Crystal  Symmetry  Case  Theory  Remark  Result
Zn2SnSe4  I-4  F on Se's site  r2SCAN+rVV10 with HSE06 band edges  -  unpaired electrons (charge +1) 0.00; unpaired electrons (charge 0) 1; unpaired electrons (charge -1) 0.00
orthorhombic SrThBr6  Pmma, orthorhombic  point defect Br_i  r2SCAN+rVV10 with HSE06 band edges  -  unpaired electrons (charge +1) 0.00; unpaired electrons (charge 0) 1; unpaired electrons (charge -1) 0.00
TmMoO4F  C2/m  Cl on O's site, site 4i at 0.26 0 0.45  r2SCAN with HSE06 band edges  further charges may be stable  unpaired electrons (charge +1) 0.00; unpaired electrons (charge 0) 1
orthorhombic Sn2O(CN2)  Pccn, orthorhombic  point defect In_Sn  r2SCAN with HSE06 band edges  further charges may be stable  unpaired electrons (charge 0) 1; unpaired electrons (charge -1) 0.00
trirutile ZnTa2O6  -  point defect Ta_Zn  r2SCAN with HSE06 band edges  -  unpaired electrons (charge +3) 0.00; unpaired electrons (charge +2) 1; unpaired electrons (charge -1) 0.00
chalcopyrite CuInTe2  -  point defect Cu_In  r2SCAN+rVV10 with HSE06 band edges  further charges may be stable  unpaired electrons (charge -1) 1; unpaired electrons (charge -2) 0.00
orthorhombic SrIn2Se4  Fddd, orthorhombic  point defect Sr_In, Wyckoff site 32h, x = 0.09, y = 0.0, z = 0.95  r2SCAN+rVV10 with HSE06 band edges  further charges may be stable  unpaired electrons (charge 0) 1; unpaired electrons (charge -1) 0.00
Na5Nd4Si4O16F  I-4  Na vacancy, site 2a at 0 0 0  r2SCAN with HSE06 band edges  further charges may be stable  unpaired electrons (charge 0) 1; unpaired electrons (charge -1) 0.00
Mg3WO6  R-3  Li on Mg's site  r2SCAN with HSE06 band edges  -  unpaired electrons (charge +2) 1; unpaired electrons (charge +1) 0.00; unpaired electrons (charge 0) 1; unpaired electrons (charge -1) 0.00
K4BeP2  R-3m  interstitial Be  r2SCAN+rVV10 with HSE06 band edges  -  unpaired electrons (charge +2) 0.00; unpaired electrons (charge +1) 1; unpaired electrons (charge 0) 0.00
tetragonal Ga2TeS4  I4/m, tetragonal  point defect O_S  r2SCAN+rVV10 with HSE06 band edges  further charges may be stable  unpaired electrons (charge +1) 1; unpaired electrons (charge 0) 0.00
t-ZrO2  -  point defect Li_i  r2SCAN with HSE06 band edges  further charges may be stable  unpaired electrons (charge +1) 0.00; unpaired electrons (charge 0) 1
orthorhombic ZnBeTe2  Pmn2_1, orthorhombic  point defect V_Zn  r2SCAN+rVV10 with HSE06 band edges  further charges may be stable  unpaired electrons (charge -1) 1; unpaired electrons (charge -2) 0.00
monoclinic La2Ti2SiO9  C2/m, monoclinic  point defect V_La, 4i Wyckoff site with reduced coordinates (0.11, 0, 0.69)  r2SCAN with HSE06 band edges  -  unpaired electrons (charge +2) 1; unpaired electrons (charge -1) 0.00; unpaired electrons (charge -2) 1; unpaired electrons (charge -3) 0.00
rhombohedral InF3  R-3c, rhombohedral  point defect In_i  r2SCAN with HSE06 band edges  further charges may be stable  unpaired electrons (charge +3) 0.00; unpaired electrons (charge +2) 1; unpaired electrons (charge +1) 0.00
orthorhombic Ca2ZrO4  Pbam, orthorhombic  point defect Zr_Ca  r2SCAN with HSE06 band edges  further charges may be stable  unpaired electrons (charge +2) 0.00; unpaired electrons (charge +1) 1; unpaired electrons (charge 0) 0.00